Calculated properties

When Ag5Te2Se2 [C2/m] is calculated with r2SCAN+rVV10, the real part of the dielectric constant at a wavelength of 633 nm is 6.4 and the Im(ε) at 633 nm is 8.4. We ran HSE06 on LuMoO₄ [#13] and found that its magnetic moment is 0.00 μB per atom. We ran r2SCAN+rVV10 on Zr₃Si₂ [#127] and found that its magnetic moment is 0.00 μB per atom. When ordered Mg₀.₅Zn₀.₅Te₀.₅Se₀.₅ [#160] is calculated with r2SCAN+rVV10, the shortest Zn–Se bond length is 2.46 Å, the shortest Mg–Se bond length is 2.58 Å and the shortest Zn–Te bond length is 2.63 Å. When Sc₃Ag₂Zn [#123] is calculated with r²SCAN, the compression modulus is 87 GPa. We ran r2SCAN+rVV10 on the (0001) surface of NpO2F2 [R-3m] (ending in O over NpF2) and found that its theoretical energy gap at the surface is 0.89 eV. We ran PBEsol on RhCu5 [P4/mmm] (on the lattice of AuCu5) and found that its theoretical E_gap is 0.00 eV. We ran r2SCAN+U on lanthanum orthoferrite (LaFeO₃) and found that its m_h* (∥ a) is 0.82 mₑ, its hole effective mass along the c axis is 1.1 mₑ and its b-axis hole mass m_h,b is 2.4 mₑ. When LaCu₄Al₆ [#187] is calculated with r²SCAN, the compression modulus is 107 GPa. When LiHfF₅ [#15] is calculated with r2SCAN shifted to the HSE06 gap, the threshold energy for direct absorption of 1 per micrometer is 9.46 eV, the theoretical offset of the absorption onset above the band gap is 0.18 eV, the threshold energy for direct absorption of 10 per micrometer is 9.70 eV, the α at 589 nm (direct transitions only) is 0.00 per μm and the theoretical maximum power conversion efficiency of a 0.5 μm thick solar cell from direct absorption is 0.0 %. When As₅Te₇I [#8] is calculated with HSE06+SOC, the S_undoped(300 K) is -505 μV K⁻¹, the S_undoped(600 K) is -304 μV K⁻¹ and the S_undoped(900 K) is -227 μV K⁻¹. When BaPd₂SbAs [#139] is calculated with HSE06, the theoretical E_g^SOC is 0.00 eV. When La₃CSb [#63] is calculated with r²SCAN, the density is 6.45 g/cm^3, the energy above the convex hull of competing phases is 45 meV per atom, the cohesive energy (E_coh) is 5.11 eV/atom and the electronic DOS g(E_F) is 0.59 per eV per atom. We ran r2SCAN+U on MnFe3Cr2(PO4)6 [P1] and found that its shear modulus G is 42.5 GPa, its E is 117 GPa, its Poisson's ratio is 0.38, its density is 3.53 g/cm^3, its bulk modulus (K) is 154 GPa and its A^U is 2.3. We ran AM05 on Al₅NAs₄ [#44] and found that its electronic density of states near the Fermi level (within about 0.4 eV) is 0.031 states/eV per atom. We ran r²SCAN on SrCaZnGe [#216] and found that its position of the reflectivity dip is 480 nm and its reflectivity at the dip wavelength is 46 %. When RbTl(SeO₄)₂ [#148] is calculated with r²SCAN, the m_e* (∥ ab) is 0.58 mₑ and the electron effective mass along [001] is 1.1 mₑ. We ran r²SCAN on Sc₂WSi₂ [#127] and found that its average atomic basin volume of scandium from Bader analysis is 10.6 Å³, its average atomic basin volume of tungsten from Bader analysis is 23.4 Å³ and its average atomic basin volume of silicon from Bader analysis is 20.4 Å³. We ran r2SCAN with HSE06 band edges on an Oᵢ center in Sm(IO₃)₃ [#14] (remark: further charges may be stable) and found that its ZPL for capture of a valence-band hole (initial charge state -2) is 2.61 eV, its Franck-Condon shift d_FC for capture of a hole by a center of charge -2 is 0.98 eV, its average vibrational quantum for hole capture by a center of charge -2 is 40 meV, its lower bound on the electron–phonon coupling strength (Huang–Rhys S) for hole capture at defect charge -2 is 24.7, its classical barrier height E_b for nonradiative h⁺ capture at q = -2 is 0.68 eV and its vertical emission energy for radiative hole capture by the -2 state is 1.63 eV. We ran r2SCAN+rVV10 on Ca₂Sc₃Sb₄ [#14] and found that its average atomic basin volume of calcium from Bader analysis is 14.8 Å³, its average atomic basin volume of scandium from Bader analysis is 12.8 Å³ and its average atomic basin volume of antimony from Bader analysis is 40.9 Å³. When Sc₆Pd₅Ge [#71] is calculated with r²SCAN, the Fermi-level density of states is 0.60 per eV per atom. We ran r²SCAN on CrW₂TeO₁₂ [#1] and found that its n(Te 5p) per atom summed over filled states is 1.2, its band center ε_5p − E_VBM of occupied Te states is -6.00 eV, its n(O 2p) per atom summed over filled states is 4.8 and its band center ε_2p − E_VBM of occupied O states is -2.49 eV. We ran r²SCAN on Zr₂Ti₂BiAs [#107] and found that its N(E_F) with SOC is 0.58 per eV per atom. When ordered Ba₀.₂₅Sr₀.₇₅ZrO₃ [#6] is calculated with HSE06, the theoretical E_gap is 5.13 eV.